With r2SCAN meta-GGA, we obtain for Ag2 Al3 Cu4 Pt1 (P3m1) a cell volume V (10 atoms) of 157.7 Å³.

With HSE06+D3, we obtain for As4 Cl1 K1 O6 (P6/mmm) a unit-cell volume (12 atoms) of 205.8 Å³.

With MACE-MPA-0+D3(BJ) (machine-learned potential), we obtain for La3NbO7 (Pnma) a cell volume (Z = 4) of 663.2 Å³.

Calculations on Ba2 O9 Sn3 Sr1 (Cmmm) with DFT (PBEsol) yield a conventional cell volume of 414.8 Å³, a number of formula units Z of 2 and a volume per atom of 13.83 Å³.

Calculations on NiCu6Zn (P4/mmm) with r2SCAN meta-GGA yield a unit cell volume of 92.08 Å³, a number of atoms in the cell of 8 and a volume per atom of 11.51 Å³.

Calculations on α-La2W2O9 with r²SCAN+rVV10 yield a unit cell volume of 345.3 Å³, a number of atoms in the cell of 26 and a volume per atom of 13.28 Å³.

With WC, we obtain for Cl4 K2 Te1 (I4/mmm) a unit cell volume (14 atoms) of 426.6 Å³ and a volume per atom of 30.47 Å³.

Calculations on Al2 Cd3 Sr1 (P6/mmm) with PBEsol+D3(BJ) yield a unit-cell volume (6 atoms) of 130.9 Å³.

Calculations on Ag2Au3Ga2 (C2/m) with r2SCAN meta-GGA yield a unit cell volume (Z = 2) of 246.1 Å³.

With DFT (PBEsol), we obtain for Au1 Cu3 Sn4 (P2/m) a unit cell volume (8 atoms) of 155.0 Å³ and a volume per atom of 19.37 Å³.

With r²SCAN+D3(BJ), we obtain for C16H10ZnN4O2 (P-1) a unit cell volume (Z = 1) of 321.2 Å³.

With r²SCAN+rVV10, we obtain for Al3B5As8 (Pm) a unit-cell volume (Z = 1) of 269.6 Å³.

With HSE06 hybrid DFT, we obtain for CdHgTeS (Cc) a unit cell volume of 483.8 Å³ and a number of formula units Z of 4.

Calculations on Cd3 Mg1 S2 Te2 (Cm) with HSE06 hybrid DFT yield a conventional cell volume of 468.5 Å³ and a number of formula units Z of 2.

With rVV10, we obtain for Br4 Sn1 Sr1 (P2/m) a unit cell volume (6 atoms) of 212.0 Å³.

With r2SCAN meta-GGA, we obtain for Ce7 Ni3 (P63mc) a unit-cell volume (Z = 2) of 493.2 Å³.

Calculations on Al1 Na1 Pt3 (P6/mmm) with DFT (PBE) yield a cell volume of 175.5 Å³ and a number of atoms in the cell of 10.

Calculations on GaAl3As3Sb (Amm2) with GFN1-xTB (tight binding) yield a unit cell volume (16 atoms) of 371.3 Å³.

Calculations on Cs3NaAg2Bi2 (Pm) with r²SCAN+rVV10 yield a volume of the unit cell of 315.5 Å³, a number of formula units Z of 1 and a volume per atom of 39.44 Å³.

Calculations on Ni1 Sb1 Sn1 (F-43m) with sX-LDA yield a conventional cell volume (12 atoms) of 238.6 Å³ and a volume per atom of 19.88 Å³.

With OFR2, we obtain for Ag1 Mg1 Y2 (P4/mmm) a cell volume V of 99.14 Å³ and a number of formula units Z of 1.

Calculations on RuGeO4 (Cmmm) with DFT (PBEsol) yield a unit-cell volume (Z = 2) of 120.1 Å³ and a volume per atom of 10.01 Å³.

Calculations on tungsten telluride (WTe2) (Cmce) with r²SCAN+rVV10 yield a cell volume (12 atoms) of 311.5 Å³.

With DFT (PBEsol), we obtain for Ge1 Ir1 (P63/mmc) a volume of the conventional unit cell of 64.16 Å³ and a number of formula units Z of 2.